{"compound": "C8H20Cl2N2O3Pt", "space_group": "P-1, #2", "method": "r2SCAN+rVV10", "volume of the unit cell (Z = 2) [Å³]": 642.2}
{"compound": "Tl2HgSnS4", "space_group": "C2", "method": "PET-OMat-S (machine-learned potential)", "volume of the unit cell [Å³]": 462.1, "number of formula units Z": 2}
{"compound": "Ag2PtF6", "space_group": "R-3", "method": "WC", "volume of the unit cell (hexagonal axes) [Å³]": 389.2, "number of formula units Z": 3, "volume per atom [Å³]": 14.42}
{"compound": "6R-TaSe2", "method": "r2SCAN+D3(BJ)", "volume of the unit cell (hexagonal axes, Z = 6) [Å³]": 394.0}
{"compound": "ScZnAsS", "space_group": "R3m, #160", "method": "HSE06+D3", "volume of the unit cell (hexagonal axes) [Å³]": 240.5, "number of atoms in the cell": 12, "volume per atom [Å³]": 20.04}
{"compound": "MgSnBi2", "space_group": "I-42d, #122", "method": "PET-OMAD-S (machine-learned potential)", "volume of the unit cell (16 atoms) [Å³]": 596.7, "volume per atom [Å³]": 37.29}
{"compound": "CdSc3N", "space_group": "Pm-3m, #221", "method": "DFT (PBEsol)", "volume of the unit cell [Å³]": 86.21, "number of formula units Z": 1}
{"compound": "TiCoB2", "space_group": "P21/c, #14", "method": "DFT (PBEsol)", "volume of the unit cell (Z = 4) [Å³]": 143.1, "volume per atom [Å³]": 8.943}
{"compound": "In", "space_group": "I4/mmm", "method": "r2SCAN, at 300 K with vibrations", "volume of the unit cell [Å³]": 54.38, "number of atoms in the cell": 2}
{"compound": "monoclinic Li2ZrO3", "method": "PET-MAD-S 1.6 (machine-learned potential)", "volume of the unit cell (24 atoms) [Å³]": 243.4}
{"compound": "inverse spinel Zn2SnO4", "space_group": "Imma, #74", "method": "r2SCAN meta-GGA", "volume of the unit cell [Å³]": 324.2, "number of formula units Z": 4}
{"compound": "zircon-type LuPO4", "space_group": "I41/amd, #141", "method": "revPBE", "volume of the unit cell [Å³]": 290.9, "number of formula units Z": 4}
{"compound": "ScRuGa", "space_group": "Imma", "method": "r2SCAN meta-GGA", "volume of the unit cell [Å³]": 196.2, "number of formula units Z": 4}
{"compound": "TlLaP2Se6", "space_group": "P21, #4", "method": "r2SCAN+rVV10", "volume of the unit cell (20 atoms) [Å³]": 538.2}
{"compound": "WPtSi", "space_group": "F-43m, #216", "method": "r2SCAN meta-GGA", "volume of the unit cell [Å³]": 205.3, "number of formula units Z": 4}
{"compound": "KCa3N12", "space_group": "P6/mmm, #191", "method": "DFT (PBEsol)", "volume of the unit cell [Å³]": 209.6, "number of atoms in the cell": 16}
{"compound": "K2La(NO3)5·2H2O", "space_group": "Fdd2, #43", "method": "r2SCAN meta-GGA", "volume of the unit cell [Å³]": 2970, "number of formula units Z": 8}
{"compound": "In6PBi4Sb", "space_group": "P3m1, #156", "method": "r2SCAN meta-GGA", "volume of the unit cell (12 atoms) [Å³]": 428.7}
{"compound": "CsLiSe", "space_group": "P21/m", "method": "r2SCAN meta-GGA", "volume of the unit cell (6 atoms) [Å³]": 234.5}
{"compound": "alpha-Li3BO3", "method": "B3LYP", "volume of the unit cell [Å³]": 245.0, "number of formula units Z": 4}
{"compound": "Sr2Mg3Ga", "space_group": "R-3m, #166", "method": "optB86b-vdW", "volume of the unit cell (hexagonal axes, 18 atoms) [Å³]": 505.0}
{"compound": "SnS2", "space_group": "I41/amd, #141", "method": "r2SCAN+rVV10", "volume of the unit cell (12 atoms) [Å³]": 295.6, "volume per atom [Å³]": 24.63}
{"compound": "MoO2(SeO3)", "space_group": "P21/m, #11", "method": "r2SCAN+rVV10", "volume of the unit cell (Z = 2) [Å³]": 197.3}
{"compound": "zinc-blende GaAs", "space_group": "F-43m, #216", "method": "r2SCAN meta-GGA", "volume of the unit cell (8 atoms) [Å³]": 182.1}
{"compound": "BaLa3P3S", "space_group": "P-6m2, #187", "method": "DFT (PBE)", "volume of the unit cell (8 atoms) [Å³]": 268.6}
{"compound": "Al2C", "space_group": "R-3m", "method": "r2SCAN meta-GGA", "volume of the unit cell (hexagonal axes, 9 atoms) [Å³]": 110.8}
{"compound": "LaAuSb2", "space_group": "P4/nmm, #129", "method": "DFT (PBEsol)", "volume of the unit cell (8 atoms) [Å³]": 202.5, "volume per atom [Å³]": 25.31}
{"compound": "Ba4PbBi3O12", "space_group": "R-3, #148", "method": "r2SCAN meta-GGA", "volume of the unit cell (hexagonal axes, Z = 3) [Å³]": 983.4}
{"compound": "elpasolite Cs2KScCl6", "method": "DFT (PBEsol)", "volume of the unit cell (Z = 4) [Å³]": 1264}
{"compound": "MnFe2", "space_group": "C2/m, #12", "method": "MACE-MPA-0 (machine-learned potential)", "volume of the unit cell (6 atoms) [Å³]": 63.95}
{"compound": "AgCu2", "space_group": "P-3m1, #164", "method": "DFT (PBEsol)", "volume of the unit cell (Z = 1) [Å³]": 39.95, "volume per atom [Å³]": 13.32}
{"compound": "Ge5C7", "space_group": "Cm, #8", "method": "r2SCAN meta-GGA", "volume of the unit cell (24 atoms) [Å³]": 295.3}